DFT results

We ran r2SCAN+rVV10 on Rh8Sn13Te12 (space group R-3) and found that its cell volume (hexagonal axes) is 2472 Å³ and its number of formula units Z is 3.